With r2SCAN+SOC, we obtain for Ti4ZrRh (space group P4/mmm) a volume of the conventional unit cell of 103.8 Å³, a number of atoms in the cell of 6 and a volume per atom of 17.30 Å³. With r2SCAN+rVV10, we obtain for rock salt BaTe a unit cell volume (Z = 4) of 345.4 Å³. Calculations on orthorhombic CSe$_2$ (space group No. 60) with LDA yield a cell volume V (12 atoms) of 302.1 Å³. With r²SCAN, we obtain for triclinic sodium bismuth chloride NaBiCl$_4$ (space group No. 2) a conventional cell volume (Z = 2) of 319.6 Å³. Calculations on HfZrO4 (space group P4/mmm) with PBE yield a unit cell volume of 66.14 Å³ and a number of atoms in the cell of 6. Calculations on Ba2SrTi3O9 (space group Amm2) with PBEsol yield a conventional cell volume (30 atoms) of 373.5 Å³. Calculations on monoclinic cobalt platinum nickel silicide CoPt$_2$NiSi$_4$ (space group No. 6) with r²SCAN yield a unit cell volume of 107.0 Å³, a number of atoms in the cell of 8 and a volume per atom of 13.37 Å³. Calculations on Li2Ti3Ag4Cd (space group P4/mmm) with r²SCAN yield a cell volume of 167.7 Å³ and a number of formula units Z of 1. Calculations on tetragonal GaAl$_4$P$_2$As$_3$ (space group No. 119) with LAK yield a unit-cell volume of 448.7 Å³ and a number of formula units Z of 2. Calculations on hydrophilite (CaCl$_2$) with LDA yield a unit cell volume of 154.1 Å³ and a number of formula units Z of 2. Calculations on BaAlGa2Si (space group I4mm) with r²SCAN yield a conventional cell volume (10 atoms) of 222.8 Å³. Calculations on orthorhombic cobalt ruthenium oxide CoRuO$_4$ (space group No. 65) with r²SCAN yield a unit cell volume of 113.6 Å³, a number of atoms in the cell of 12 and a volume per atom of 9.470 Å³. Calculations on AlGa7P7Sb (space group Cm) with SevenNet-0 (machine-learned potential) yield a cell volume V of 695.0 Å³ and a number of formula units Z of 2. With rVV10, we obtain for triclinic C$_3$H$_6$N$_8$ (space group No. 2) (remark: doubtful: the cell isn't fully relaxed) a volume of the unit cell (34 atoms) of 287.7 Å³ and a volume per atom of 8.461 Å³. Calculations on tetragonal PbSn$_2$SSe$_2$ (space group No. 139) with PET-OMat-S (machine-learned potential) yield a unit cell volume (Z = 2) of 330.7 Å³ and a volume per atom of 27.56 Å³. Calculations on tetragonal Mg-Sc-Pd compound Mg$_2$ScPd$_3$ (space group No. 123) with PBEsol yield a unit-cell volume of 97.32 Å³ and a number of formula units Z of 1.